Calculated properties

1. Y4AlS3 [Cmmm]: r2SCAN real part of the relative permittivity at 633 nm -1.1, imaginary dielectric function ε_2(633 nm) 11